DFT results

Formula; Symmetry; Method; Result
K2Y3BO4N2; R-3m, #166; r2SCAN0; "conventional cell volume (hexagonal axes) 547.9 Å³; number of formula units Z 3; volume per atom 15.22 Å³"
La2MgRuO6; P21/c, #14; r2SCAN; "conventional cell volume (20 atoms) 246.8 Å³; volume per atom 12.34 Å³"
ZrGe; Cmcm; HSE06; "conventional cell volume 148.5 Å³; number of formula units Z 4"
GeBiSbTe4; I-4m2, #119; PET-OMat-S (machine-learned potential); "conventional cell volume 468.5 Å³; number of atoms in the cell 14"
rutile ruthenium oxide; -; r2SCAN; "conventional cell volume 62.56 Å³; number of formula units Z 2"
RbPrSiSe4; P21, #4; r2SCAN+rVV10; "conventional cell volume 414.1 Å³; number of atoms in the cell 14"
Ba2SrTeO6; C2/m, #12; r2SCAN; conventional cell volume (20 atoms) 318.2 Å³
Pt4ZnGe2; P4/mmm, #123; r2SCAN; "conventional cell volume (Z = 1) 109.4 Å³; volume per atom 15.63 Å³"
delafossite copper gallium oxide; -; PBEsol; "conventional cell volume (hexagonal axes) 130.7 Å³; number of formula units Z 3"
B1 cadmium(II) sulfide; -; PBE; conventional cell volume (8 atoms) 165.8 Å³
CH4N2Se; P-421m, #113; MACE-MPA-0+D3(BJ) (machine-learned potential); "conventional cell volume 213.5 Å³; number of atoms in the cell 16"
Zr4SnC2Sb; P-6m2, #187; PBEsol; "conventional cell volume 140.5 Å³; number of atoms in the cell 8"